Compound  Space group  Theory  Remark  Formation energy [eV per atom]
TiPt2S2Se4  P3m1  MS-PBEl  doubtful: it includes the strain energy of another functional's geometry  -0.61